DFT results

At the DFT-r2SCAN level, tetragonal Rh5ZnIn4 [P4/mmm, tetragonal] shows an absorptive part of the interband relative permittivity at 0.5 eV of 23, an absorptive part of the interband relative permittivity at 0.75 eV of 26, an absorptive part of the interband relative permittivity at 1 eV of 24, an absorptive part of the interband relative permittivity at 1.25 eV of 22, an absorptive part of the interband relative permittivity at 1.5 eV of 20 and an absorptive part of the interband relative permittivity at 2 eV of 19.
According to DFT-r2SCAN, tetragonal MnPt5Sn [P4/mmm, tetragonal] has an absorptive part of the interband relative permittivity at 0.5 eV of 38, an absorptive part of the interband relative permittivity at 0.75 eV of 37, an absorptive part of the interband relative permittivity at 1 eV of 35, an absorptive part of the interband relative permittivity at 1.25 eV of 34, an absorptive part of the interband relative permittivity at 1.5 eV of 38 and an absorptive part of the interband relative permittivity at 2 eV of 29.
At the DFT-r2SCAN level, Y5Pd2Sb [I4/mcm] shows an absorptive part of the interband relative permittivity at 0.5 eV of 73, an absorptive part of the interband relative permittivity at 0.75 eV of 50, an absorptive part of the interband relative permittivity at 1 eV of 35, an absorptive part of the interband relative permittivity at 1.25 eV of 29, an absorptive part of the interband relative permittivity at 1.5 eV of 21 and an absorptive part of the interband relative permittivity at 2 eV of 12.
At the DFT-r2SCAN level, ZnGaAl [C2/m] shows an absorptive part of the interband relative permittivity at 3 eV of 11 and an absorptive part of the interband relative permittivity at 5 eV of 1.9.
At the DFT-r2SCAN level, cubic PdSnSe [P2_13, cubic] shows an absorptive part of the interband relative permittivity at 3 eV of 17 and an absorptive part of the interband relative permittivity at 5 eV of 7.3.
According to DFT-r2SCAN, tetragonal ScNi2Pt [P4/mmm, tetragonal] has an absorptive part of the interband relative permittivity at 0.5 eV of 15, an absorptive part of the interband relative permittivity at 0.75 eV of 21, an absorptive part of the interband relative permittivity at 1 eV of 26, an absorptive part of the interband relative permittivity at 1.25 eV of 23, an absorptive part of the interband relative permittivity at 1.5 eV of 30 and an absorptive part of the interband relative permittivity at 2 eV of 42.
At the DFT-r2SCAN level, tetragonal TiFeAl5 [P4/mmm, tetragonal] shows an absorptive part of the interband relative permittivity at 0.5 eV of 40, an absorptive part of the interband relative permittivity at 0.75 eV of 26, an absorptive part of the interband relative permittivity at 1 eV of 23, an absorptive part of the interband relative permittivity at 1.25 eV of 28, an absorptive part of the interband relative permittivity at 1.5 eV of 27 and an absorptive part of the interband relative permittivity at 2 eV of 18.
At the DFT-r2SCAN level, cubic Zr6SnTe [Pm-3, cubic] shows an absorptive part of the interband relative permittivity at 0.5 eV of 87, an absorptive part of the interband relative permittivity at 0.75 eV of 50, an absorptive part of the interband relative permittivity at 1 eV of 34, an absorptive part of the interband relative permittivity at 1.25 eV of 30, an absorptive part of the interband relative permittivity at 1.5 eV of 20 and an absorptive part of the interband relative permittivity at 2 eV of 21.
At the DFT-r2SCAN level, rhombohedral Nb3W2Mo2 [R-3m, rhombohedral] shows an absorptive part of the interband relative permittivity at 3 eV of 21 and an absorptive part of the interband relative permittivity at 5 eV of 24.
According to DFT-r2SCAN, TiPd4Au4 [I4/mmm] has an absorptive part of the interband relative permittivity at 3 eV of 12 and an absorptive part of the interband relative permittivity at 5 eV of 5.7.
At the DFT-r2SCAN level, tetragonal Fe2IrSi [P4mm, tetragonal] shows an absorptive part of the interband relative permittivity at 3 eV of 17 and an absorptive part of the interband relative permittivity at 5 eV of 9.2.
At the DFT-r2SCAN level, hexagonal Zr6PtAs2 [P-62m, hexagonal] shows an absorptive part of the interband relative permittivity at 3 eV of 13 and an absorptive part of the interband relative permittivity at 5 eV of 11.
According to r2SCAN+rVV10, orthorhombic Eu5Sn2As6 [Pbam, orthorhombic] has an absorptive part of the interband relative permittivity at 0.5 eV of 18, an absorptive part of the interband relative permittivity at 0.75 eV of 17, an absorptive part of the interband relative permittivity at 1 eV of 10, an absorptive part of the interband relative permittivity at 1.25 eV of 7.0, an absorptive part of the interband relative permittivity at 1.5 eV of 5.4 and an absorptive part of the interband relative permittivity at 2 eV of 7.8.
At the DFT-r2SCAN level, Ta4ZnGeC2 [P-6m2] shows an absorptive part of the interband relative permittivity at 0.5 eV of 70, an absorptive part of the interband relative permittivity at 0.75 eV of 58, an absorptive part of the interband relative permittivity at 1 eV of 44, an absorptive part of the interband relative permittivity at 1.25 eV of 33, an absorptive part of the interband relative permittivity at 1.5 eV of 30 and an absorptive part of the interband relative permittivity at 2 eV of 17.
According to DFT-r2SCAN, orthorhombic Y2Pt5Cu5 [Pmmm, orthorhombic] has an absorptive part of the interband relative permittivity at 0.5 eV of 67, an absorptive part of the interband relative permittivity at 0.75 eV of 72, an absorptive part of the interband relative permittivity at 1 eV of 44, an absorptive part of the interband relative permittivity at 1.25 eV of 29, an absorptive part of the interband relative permittivity at 1.5 eV of 26 and an absorptive part of the interband relative permittivity at 2 eV of 17.
At the DFT-r2SCAN level, orthorhombic VIr2Al8 [Immm, orthorhombic] shows an absorptive part of the interband relative permittivity at 3 eV of 21 and an absorptive part of the interband relative permittivity at 5 eV of 13.
According to DFT-r2SCAN, rhombohedral Mg12Pd6Ga [R-3, rhombohedral] has an absorptive part of the interband relative permittivity at 3 eV of 7.4 and an absorptive part of the interband relative permittivity at 5 eV of 3.2.
According to DFT-r2SCAN, tetragonal BaAg2Sn2 [I4/mmm, tetragonal] has an absorptive part of the interband relative permittivity at 0.5 eV of 17, an absorptive part of the interband relative permittivity at 0.75 eV of 10, an absorptive part of the interband relative permittivity at 1 eV of 10, an absorptive part of the interband relative permittivity at 1.25 eV of 8.1, an absorptive part of the interband relative permittivity at 1.5 eV of 7.8 and an absorptive part of the interband relative permittivity at 2 eV of 13.
At the DFT-r2SCAN level, tetragonal La3ScZn4 [P4/mmm, tetragonal] shows an absorptive part of the interband relative permittivity at 0.5 eV of 73, an absorptive part of the interband relative permittivity at 0.75 eV of 50, an absorptive part of the interband relative permittivity at 1 eV of 40, an absorptive part of the interband relative permittivity at 1.25 eV of 36, an absorptive part of the interband relative permittivity at 1.5 eV of 29 and an absorptive part of the interband relative permittivity at 2 eV of 19.
According to DFT-r2SCAN, orthorhombic Ag2Ga3Sn [Cmcm, orthorhombic] has an absorptive part of the interband relative permittivity at 0.5 eV of 172, an absorptive part of the interband relative permittivity at 0.75 eV of 122, an absorptive part of the interband relative permittivity at 1 eV of 84, an absorptive part of the interband relative permittivity at 1.25 eV of 58, an absorptive part of the interband relative permittivity at 1.5 eV of 40 and an absorptive part of the interband relative permittivity at 2 eV of 25.
At the DFT-r2SCAN level, tetragonal CrMnCo2 [P4/mmm, tetragonal] shows an absorptive part of the interband relative permittivity at 3 eV of 27 and an absorptive part of the interband relative permittivity at 5 eV of 5.6.
At the r2SCAN+rVV10 level, Ba4Rh2AgZn [P-6m2] shows an absorptive part of the interband relative permittivity at 3 eV of 6.7 and an absorptive part of the interband relative permittivity at 5 eV of 2.3.
At the DFT-r2SCAN level, tetragonal BaAuInGe2 [I4mm, tetragonal] shows an absorptive part of the interband relative permittivity at 0.5 eV of 86, an absorptive part of the interband relative permittivity at 0.75 eV of 28, an absorptive part of the interband relative permittivity at 1 eV of 25, an absorptive part of the interband relative permittivity at 1.25 eV of 20, an absorptive part of the interband relative permittivity at 1.5 eV of 13 and an absorptive part of the interband relative permittivity at 2 eV of 10.
According to DFT-r2SCAN, tetragonal RhZnSn [P4/nmm, tetragonal] has an absorptive part of the interband relative permittivity at 3 eV of 13 and an absorptive part of the interband relative permittivity at 5 eV of 11.
At the DFT-r2SCAN level, orthorhombic LaNi2GaN [Cmcm, orthorhombic] shows an absorptive part of the interband relative permittivity at 0.5 eV of 43, an absorptive part of the interband relative permittivity at 0.75 eV of 36, an absorptive part of the interband relative permittivity at 1 eV of 31, an absorptive part of the interband relative permittivity at 1.25 eV of 26, an absorptive part of the interband relative permittivity at 1.5 eV of 24 and an absorptive part of the interband relative permittivity at 2 eV of 16.
At the DFT-r2SCAN level, hexagonal LaPtGe [P-6m2, hexagonal] shows an absorptive part of the interband relative permittivity at 0.5 eV of 48, an absorptive part of the interband relative permittivity at 0.75 eV of 50, an absorptive part of the interband relative permittivity at 1 eV of 38, an absorptive part of the interband relative permittivity at 1.25 eV of 23, an absorptive part of the interband relative permittivity at 1.5 eV of 16 and an absorptive part of the interband relative permittivity at 2 eV of 10.
At the DFT-r2SCAN level, tetragonal AcOsAl4Si2 [P4/mmm, tetragonal] shows an absorptive part of the interband relative permittivity at 3 eV of 19 and an absorptive part of the interband relative permittivity at 5 eV of 9.4.
According to r2SCAN+rVV10, orthorhombic ordered In2.5Ga0.5Bi [Pbam, orthorhombic] has an absorptive part of the interband relative permittivity at 0.5 eV of 208, an absorptive part of the interband relative permittivity at 0.75 eV of 113, an absorptive part of the interband relative permittivity at 1 eV of 82, an absorptive part of the interband relative permittivity at 1.25 eV of 68, an absorptive part of the interband relative permittivity at 1.5 eV of 51 and an absorptive part of the interband relative permittivity at 2 eV of 27.
At the DFT-r2SCAN level, Pd6Cu2Ag [P-6m2] shows an absorptive part of the interband relative permittivity at 0.5 eV of 53, an absorptive part of the interband relative permittivity at 0.75 eV of 37, an absorptive part of the interband relative permittivity at 1 eV of 30, an absorptive part of the interband relative permittivity at 1.25 eV of 24, an absorptive part of the interband relative permittivity at 1.5 eV of 21 and an absorptive part of the interband relative permittivity at 2 eV of 16.
According to DFT-r2SCAN, monoclinic La3Pd4Ag2 [C2/m, monoclinic] has an absorptive part of the interband relative permittivity at 0.5 eV of 75, an absorptive part of the interband relative permittivity at 0.75 eV of 53, an absorptive part of the interband relative permittivity at 1 eV of 32, an absorptive part of the interband relative permittivity at 1.25 eV of 21, an absorptive part of the interband relative permittivity at 1.5 eV of 17 and an absorptive part of the interband relative permittivity at 2 eV of 13.
At the DFT-r2SCAN level, orthorhombic BaAg7Zn5 [Imm2, orthorhombic] shows an absorptive part of the interband relative permittivity at 0.5 eV of 116, an absorptive part of the interband relative permittivity at 0.75 eV of 66, an absorptive part of the interband relative permittivity at 1 eV of 47, an absorptive part of the interband relative permittivity at 1.25 eV of 35, an absorptive part of the interband relative permittivity at 1.5 eV of 23 and an absorptive part of the interband relative permittivity at 2 eV of 12.
At the DFT-r2SCAN level, rhombohedral Ta4NbSn2 [R-3m, rhombohedral] shows an absorptive part of the interband relative permittivity at 3 eV of 19 and an absorptive part of the interband relative permittivity at 5 eV of 14.